Computed values

formula  space group  theory  result
CaCs₂Cl₂I₂  I4/mmm  HSE  cell volume 588.2 Å³; number of formula units Z 2
CdCu₂SiSTe₂Se  Cm  AM05  cell volume V (16 atoms) 387.8 Å³; volume per atom 24.24 Å³
Pb₄HgS₅  R-3m  MACE-MPA-0 (machine-learned potential)  cell volume V (hexagonal axes) 777.3 Å³; number of atoms in the cell 30
HoCsTe₂  R-3m  r2SCAN+rVV10  cell volume V (hexagonal axes) 460.1 Å³; number of formula units Z 3; volume per atom 38.34 Å³